DFT results

compound; symmetry; method; result
Ca2MgRh2; Immm; r²SCAN; "volume of the unit cell (10 atoms) 212.9 Å³; volume per atom 21.29 Å³"
K4TiMn2Sb4; I-42m; r2SCAN+rVV10; "unit cell volume 706.0 Å³; number of atoms in the cell 22; volume per atom 32.09 Å³"
delta-MoN; P6_3mc; SevenNet-0 (machine-learned potential); "unit cell volume 163.9 Å³; number of atoms in the cell 16"
Zr2CuAs2; P63/mmc; GGA-PBEsol; "unit cell volume 174.8 Å³; number of atoms in the cell 10"
Ni3In2Pb; P6/mmm; r2SCAN+rVV10; "volume of the conventional unit cell 103.4 Å³; number of atoms in the cell 6"
In4SnS3; I4/mmm; PET-MAD-S 1.6 (machine-learned potential); "conventional cell volume 377.1 Å³; number of atoms in the cell 16"
YTi3N4; Pm-3m; GFN1-xTB (tight binding); "unit cell volume (Z = 1) 72.57 Å³; volume per atom 9.071 Å³"
Na3Hg2; P42/mnm; r²SCAN; "volume of the conventional unit cell (20 atoms) 549.6 Å³; volume per atom 27.48 Å³"
SrAgZn11; C2/m; r²SCAN; unit cell volume (26 atoms) 423.0 Å³
Mn3Fe2Co; Cmm2; MEAM (force field); unit-cell volume (12 atoms) 142.0 Å³
MoCoRh5Al; Pmmm; GGA-PBEsol; "unit cell volume 105.8 Å³; number of formula units Z 1"
MgMnHfS4; Imma; r²SCAN; unit-cell volume (Z = 4) 598.1 Å³